DFT-r2SCAN predicts that HfNbIr6 [P4/mmm] has an unscreened free-electron (Drude) plasma energy of 5.58 eV, a lowest plasmon energy of 14.04 eV, an absorptance averaged over the solar spectrum in the opaque limit of 41 %, a visible light transmission (VLT) through a 10 nm film of 13 %, a hyperbolic window width of 0.00 eV and an avg. Im ε_inter for λ from 800 to 2500 nm of 30.
DFT-r2SCAN gives Pd2AgZn [P4/mmm, #123] an intrinsic resistivity at 300 K of 2.8 μΩ·cm.
DFT-r2SCAN predicts that BaOsTeO6 [P312, #149] has a first-neighbor distance r(Te–O) of 1.98 Å, a first-neighbor distance r(Os–O) of 2.00 Å and a first-neighbor distance r(Ba–O) of 2.71 Å.
DFT-r2SCAN gives Sc2Co4GaGe3 [P-4m2] an average QTAIM charge of Sc of 1.64 e, an average QTAIM charge of Co of -0.52 e, an average QTAIM charge of Ga of 0.06 e and an average QTAIM charge of Ge of -0.42 e.
r2SCAN+DMFT at 600 K with a fixed double counting predicts that Fe7Co2 [P-3m1, #164] has a magnetic-ion contribution to the states at the poorer edge of the DMFT gap (0 if there is no gap or a wide band sets it) of 0.00 % and an average long-lived magnetic moment of the Fe atoms from DMFT of 1.88 μB.
DFT-r2SCAN gives V6Rh5Pt [Immm, #71] a V 3d contribution to N(EF) in states per eV per V atom of 1.04, a Rh 4d contribution to N(EF) in states per eV per Rh atom of 0.34 and a Pt 5d contribution to N(EF) in states per eV per Pt atom of 0.23.
r2SCAN+D3(BJ) predicts that diphosphorus trisulfide [Pmn21, #31] has an average volume per atom of 24.7 A^3/atom.
r2SCAN+rVV10 gives TlAg2AsSe4 [I222, #23] a DOS(EF) of 0.023 per eV per atom.
DFT-r2SCAN predicts that a-Si0.65Ta0.26Al0.09O1.759N0.217 (remark: a learned potential made the glass) has an energy of formation of -2.685 eV/atom.
DFT-r2SCAN predicts that Cr4SnS8 [F-43m, #216] (remark: without LO-TO splitting) has a highest phonon wavenumber at q = 0 (without LO–TO splitting) of 380 1/cm.
TM gives a two-dimensional crystal of Ni2SnTe2 (2L, θ = 180°, Te atop Sn) a vacuum work function of 4.88 eV.
DFT-r2SCAN gives CaY2Se3 [P-3m1, #164] an ε2 at 0.5 eV excluding the intraband (Drude) term of 17, an ε2 at 0.75 eV excluding the intraband (Drude) term of 4.1, an ε2 at 1 eV excluding the intraband (Drude) term of 5.9, an ε2 at 1.25 eV excluding the intraband (Drude) term of 31, an ε2 at 1.5 eV excluding the intraband (Drude) term of 11 and an ε2 at 2 eV excluding the intraband (Drude) term of 3.1.